First-principles data

1. ZnIn₂Se₄(100) covered by Ba₂NF(101̄4): r2SCAN+rVV10 ideal work of separation 0.919 J m-2, d_min (film–substrate) 1.84 angstrom, dipole-induced potential shift at the interface -2.76 eV
2. AgAlSe₂(101) covered by CdSnP₂(101): r2SCAN+rVV10 work of separation W_sep 0.91 J m-2, closest approach of atoms across the junction 2.45 angstrom
3. Pm(0001) covered by Al(111): r2SCAN+rVV10 ideal work of separation 2.43 J m-2, d_min (film–substrate) 2.92 angstrom, contact potential difference 0.741 eV
4. SrO(100) covered by Mo(100): r2SCAN+rVV10 (remark: this method failed a lab check: work of separation) ideal work of separation 1.44 J m-2
5. cubic ZnS(110) covered by NbGa₃(112), fit 2: r2SCAN+rVV10 (remark: this method failed a lab check: work of separation) ideal work of separation 0.909 J m-2
6. As₂Se₃(010) covered by CsF(100): r2SCAN+rVV10 ideal work of separation 0.26 J m-2, d_min (film–substrate) 3.15 angstrom, dipole-induced potential shift at the interface -0.48 eV
7. P63/mmc Pm(0001) on Fm-3m CaO(100): r2SCAN+rVV10 (remark: this method failed a lab check: work of separation) ideal work of separation 0.964 J m-2
8. BaF₂(111) covered by Nb₂B₃(111), fit 2: r2SCAN+rVV10 (remark: this method failed a lab check: work of separation) ideal work of separation 0.898 J m-2
9. ZnSe(100) covered by AgIn₅Se₈(001), fit 2: r2SCAN+rVV10 ideal work of separation 0.711 J m-2, d_min (film–substrate) 2.56 angstrom, dipole-induced potential shift at the interface -1.09 eV
10. RbYS₂(112̄0) covered by KMgF₃(100): r2SCAN+rVV10 ideal work of separation 0.569 J m-2, d_min (film–substrate) 2.32 angstrom, dipole-induced potential shift at the interface -0.155 eV
11. Ni(111)/SrO-terminated SrTiO₃(001): r2SCAN+rVV10 (remark: this method failed a lab check: a work of adhesion's change between two substrates) ideal work of separation 1.03 J m-2, adhesion energy W_ad (capped at twice the metal's surface energy) 1.03 J m-2, contact angle (CA) 126 °
12. Mg₄Ta₂O₉(0001) covered by Ni(111): r2SCAN+rVV10 (remark: this method failed a lab check: work of separation) ideal work of separation 0.85 J m-2
13. tetragonal BaTiO₃(100) covered by BaCu₂O₂(001): r2SCAN+rVV10 ideal work of separation 2.59 J m-2, d_min (film–substrate) 1.87 angstrom, dipole-induced potential shift at the interface -2.34 eV
14. MgB₂(0001) covered by SrPd₂(111): r2SCAN+rVV10 ideal work of separation 2.59 J m-2, d_min (film–substrate) 2.06 angstrom, contact potential difference -2.78 eV
15. TlErS₂(0001) covered by CaO(100): r2SCAN+rVV10 ideal work of separation 0.229 J m-2, d_min (film–substrate) 3.20 angstrom, dipole-induced potential shift at the interface -0.356 eV
16. cubic TaN(100) covered by HfN(100), fit 2: r2SCAN+rVV10 ideal work of separation 2.00 J m-2, d_min (film–substrate) 2.27 angstrom, contact potential difference -0.612 eV
17. Si(100) covered by KInTe₂(110): r2SCAN+rVV10 ideal work of separation 0.519 J m-2, d_min (film–substrate) 2.62 angstrom, dipole-induced potential shift at the interface -2.42 eV
18. P6/mmm TaB2(0001) on Ibam SiS2(100): r2SCAN+rVV10 (remark: this method failed a lab check: work of separation) ideal work of separation 2.20 J m-2
19. TiW(100) [bcc (100)] covered by ThN(100), fit 3: r2SCAN+rVV10 ideal work of separation 2.57 J m-2, d_min (film–substrate) 2.10 angstrom, contact potential difference -1.28 eV
20. MoC(112̄0) covered by Mo₅Si₃(101): r2SCAN+rVV10 ideal work of separation 4.86 J m-2, d_min (film–substrate) 2.08 angstrom, contact potential difference 0.16 eV
21. Ta₂C(0001) covered by TiC(100): r2SCAN+rVV10 ideal work of separation 4.47 J m-2, d_min (film–substrate) 2.21 angstrom, contact potential difference -0.42 eV
22. P6/mmm TaB2(10-11) on Pm-3m CsAu(110): r2SCAN+rVV10 (remark: this method failed a lab check: work of separation) ideal work of separation 0.97 J m-2
23. BaNiF₆(112̄0) covered by hexagonal C(0001): r2SCAN+rVV10 (remark: this method failed a lab check: work of separation) ideal work of separation 0.37 J m-2
24. P63/mmc Zn(0001) on Fm-3m LaSe(100): r2SCAN+rVV10 ideal work of separation 1.22 J m-2, d_min (film–substrate) 2.78 angstrom, contact potential difference 2.04 eV